Compound	Space group	Method	Remark	Result
Al2AsP	No. 115	PET-MAD-S 1.6 (machine-learned potential)	-	unit cell volume (8 atoms) 173.6 Å³; volume per atom 21.70 Å³
Ga3SbSe4Te2	No. 8	DFT (PBEsol)	-	unit cell volume (20 atoms) 566.1 Å³
Na2O7Ti3	No. 11	DFT (PBE)	-	unit cell volume 298.3 Å³; number of formula units Z 2; volume per atom 12.43 Å³
L12 TiZn3	No. 221	DFT-LDA	-	unit cell volume (Z = 1) 55.34 Å³
LaLuO3	P3m1	DFT (PBEsol)	-	unit cell volume 70.51 Å³; number of formula units Z 1
Co2SiZn2	No. 164	MACE-MPA-0 (machine-learned potential)	-	unit cell volume (Z = 1) 66.25 Å³; volume per atom 13.25 Å³
BiCaNa3Se4	No. 215	DFT (PBEsol)	-	unit cell volume (Z = 1) 282.5 Å³
CaCu2O2	No. 92	r2SCAN meta-GGA	-	unit cell volume (Z = 4) 279.4 Å³
InNb3Ru4	No. 166	HSE06 hybrid DFT	-	unit cell volume (hexagonal axes, 24 atoms) 374.7 Å³
Zn4Ag4Bi3Sb	I4mm	HSE06 hybrid DFT	doubtful: it relaxed to a cell whose proportions differ from the given one's by over 8%	unit cell volume (24 atoms) 520.7 Å³; volume per atom 21.70 Å³
wurtzite BN	-	MACE-MPA-0+D3(BJ) (machine-learned potential)	-	unit cell volume (4 atoms) 23.08 Å³
NbSi4Ti	No. 38	SevenNet-l3i5 (machine-learned potential)	-	unit cell volume 177.9 Å³; number of atoms in the cell 12